formula & symmetry & case & theory & surface relaxation Δz of the outer Zn atoms (relative to the slab center, outward positive) [Å] & surface relaxation Δz of the outer Ga atoms (relative to the slab center, outward positive) [Å] \\
\hline
(001) La$_4$ZnGa$_3$ surface & I4/mmm & terminated by half a plane of ZnGa over 2 La & r2SCAN & -0.24 & -0.38 \\